Calculated properties

## InPt$_2$Sr$_2$ [Immm]
LDA results
average DOS within approximately ±0.2 eV of the Fermi level: 0.546 states/eV per atom

## TlHgSbS3 [P21/m]
r2SCAN+rVV10 results
d$_{NN}$(Hg–S): 2.46 Å
d$_{NN}$(Sb–S): 2.47 Å
d$_{NN}$(Tl–S): 3.13 Å

## Hf2ZrRhAu2Al3 [Amm2], (010) surface, 17.4 Å film
r2SCAN+SOC results
remark: doubtful: it includes the strain energy of another functional's geometry
specific surface energy: 2.1 J m-2

## alpha-Na$_2$S$_2$
r²SCAN results
bulk elastic modulus: 30 GPa

## L10 IrTi
r²SCAN results
lightness (L*): 79
a* (CIELAB colour): -2
CIELAB b*: 0.00
C* (CIELAB color): 2

## D022 InPd$_3$
PET-OMat-S (machine-learned potential) results
lowest ω$_{opt}$(Γ) (< 0 if imaginary): 122.6 1/cm

## Pd$_4$CaBa$_2$Ge$_3$ [P$\bar{4}$m2]
r²SCAN results
spectral extent of optical hyperbolicity: 0.00 eV
average interband dielectric loss factor ε″ over the 800–2500 nm band: 32

## tetragonal BiOF(001) with a cubic PbS(100) overlayer
r2SCAN+rVV10 with HSE06 band edges results
valence band discontinuity ΔE$_v$ (positive if higher in PbS): 3.17 eV
conduction band discontinuity ΔE$_c$ (positive if higher in PbS): -0.595 eV

## Li2Ga2SeSTe2 [P1]
HSE06 results
average volume per atom: 26 Å^3/atom

## RuCo$_3$ [P$\bar{6}$m2]
r²SCAN results
shear modulus: 112 GPa
tensile modulus: 292 GPa

## AlH3 [R-3c], at 600 K
r²SCAN results
κ$_{lat}$ (a axis): 26 W/m-K
κ$_L$,b: 26 W/m-K
κ$_{ph}$ ∥ c: 39 W/m-K

## Y2RuGe2 [C2/m], u: 4.0, double counting: fixed, bands: r2scan, kelvin: 600
r2SCAN+DMFT at 600 K with U = 4 eV and a fixed double counting results
magnetic-ion contribution to the states at the poorer edge of the DMFT gap (0 if there is no gap or a wide band sets it): 0.00 %